- YCuS2 [P212121], (011) face, Cu-terminated, with S beneath: r2SCAN surface energy 0.6 J/m2
- SrHg2In2 [I4/mmm]: r2SCAN nearest neighbours (Hg–Hg) 2.78 Å, nearest neighbours (Hg–In) 2.93 Å, nearest neighbours (Sr–Hg) 3.56 Å
- La2NiSe4 [Fmmm]: r2SCAN magnetic moment 0.0 μB/atom
- VRe3N2 [P-6m2]: r2SCAN volume 11 Å³/atom
- Zr5Ru4Zn [P4/mmm]: r2SCAN reflectance (450 nm) 48 %, reflectance (550 nm) 52 %, reflectance (633 nm) 56 %, reflectance (650 nm) 56 %
- La2Ni3CuAs4 [P-4m2], point defect Pt_Cu, 1-in-4 replacement: MACE-MPA-0 (machine-learned potential) substitution energy -0.5 eV
- Nd2ZrSe5 [Pnma]: r2SCAN (remark: 4f levels left out) energy above hull 0.0 meV/atom, density 6.52 g/cm³
- VFe14Al [Cmmm]: r2SCAN field gradient Vzz (V) 2.12 ×10²¹ V/m², field gradient's asymmetry (V) 0.64, quadrupole coupling size (V) 2.67 MHz, highest NQR line (V) 0.546 MHz, field gradient Vzz (Al) -0.32 ×10²¹ V/m², field gradient's asymmetry (Al) 0.57